Simulation summary

PtCoAsO6 [#163] | r²SCAN+U | unit cell volume: 185.8 Å³ | number of atoms in the cell: 18
Cu3AsS4 [#42] | LDA | unit cell volume (32 atoms): 565.4 Å³
GaIrCoTi [#216] | r2SCAN | unit-cell volume (Z = 4): 216.2 Å³
GaRuV4 [#123] | r2SCAN | conventional cell volume (Z = 1): 81.78 Å³ | volume per atom: 13.63 Å³